Computed values

Compound  Space group  Method  Net magnetic moment [μB per atom]
hexagonal AlHfC  P6$_3$mc, no. 186  DFT (r2SCAN)  0.0
trigonal AlLaTeO$_6$  P312, no. 149  hybrid DFT (HSE06)  0.0